Compound & Space group & System & Method & Result \\
\hline
NdPS & No. 62 & at T = 300 K & r2SCAN & lattice component of thermal conductivity (κl) 5.9 W m-1 K-1; monoisotopic lattice thermal conductivity 6.0 W m-1 K-1; κL at 100 nm grain size 3.9 W m-1 K-1; phonon thermal diffusivity Dph 3.5 mm²/s; CV 1.70 MJ/(m³ K); anharmonic linewidth/frequency (heat-capacity-weighted, %) 0.90 \\
CaLaAu2Zn2 & No. 164 & - & r2SCAN & n(Zn 3d) per atom summed over filled states 10; zinc 3d band centre (filled states only, Fermi level at zero) -7.50 eV \\
TlBiW2O8 & C2/c & - & r2SCAN & CBM effective mass 1.10 m₀ \\
LaBiCu2O2Se2 & No. 99 & N replacing O & HSE06 & (0/1-) thermodynamic transition level above the valence band edge 0.01 eV; (0/1-) thermodynamic transition level below the conduction band edge 1.00 eV \\